Computed values

C6H18BGaO [P2_1/c, #14] (at p = 0.5 GPa) was studied in HSE06+D3, where its electron effective mass m* equals 0.88 m0.